Simulation summary

crystal & space group & functional & result \\
\hline
AuSb$_5$ & C2/m, no. 12 & r2SCAN+rVV10 & elastic constant (C44) 21.9 GPa; elastic constant (C55) 21.4 GPa; elastic constant (C66) 24.4 GPa; elastic constant (C15) 0.1 GPa; elastic constant (C25) -0.7 GPa; elastic constant (C35) 2.2 GPa \\
Sn$_3$NiCa$_2$ & Cm, no. 8 & r²SCAN & colour CIELAB (L*) 78; colour CIELAB (a*) 1; colour CIELAB (b*) 0.00; colour CIELAB (C*) 1 \\
AgTi$_2$C & R$\bar{3}$m, no. 166 & r²SCAN & volume 14.1 Å³/atom \\
PdCs$_2$At$_2$Cl$_4$ & I4/mmm, no. 139 & r2SCAN+rVV10 & hole mass (in the ab plane) 1.7 m_e; hole mass (along c) 0.96 m_e \\
PdTe$_2$(0001) deposited on SnF$_4$(001) & - & r2SCAN+rVV10 & shortest distance across 2.87 Å; interface dipole -2.14 eV \\
NiFe$_2$W & I$\bar{4}$m2, no. 119 & r²SCAN & states at the Fermi level 0.57 per eV per atom \\
RuNiFeNb & Pmmm, no. 47 & r²SCAN & site moments (Nb) -0.33 μB; site moments (Fe) 2.72 μB; site moments (Ni) 0.19 μB; site moments (Ru) 0.31 μB \\
Pt$_6$Ti$_5$Hf & Cmmm, no. 65 & r²SCAN & mean field temperature 366 K; magnon bandwidth 668 meV \\
BiEu$_2$Ba$_2$SbO & I4mm, no. 107 & r2SCAN+rVV10 & formation energy -1.84 eV/atom \\
C$_6$H$_{12}$PN$_3$ & R3m, no. 160 & r2SCAN+rVV10 shifted to the HSE06 gap & refractive index at 589 nm (across c) 1.76; refractive index at 589 nm (along c) 1.80 \\
Zr$_2$NpCe$_3$N$_6$ & C2/m, no. 12 & r²SCAN & states at Fermi level with spin-orbit coupling 0.68 per eV per atom \\
AgIn3As2S2 & P-4m2 & r2SCAN+rVV10 shifted to the HSE06 gap & refractive index at long wavelengths 3.02; electronic permittivity 9.14; refractive index at 589 nm 3.07; birefringence at long wavelengths 0.062; birefringence at 589 nm 0.011; onset of direct absorption at 1 per μm 0.71 eV \\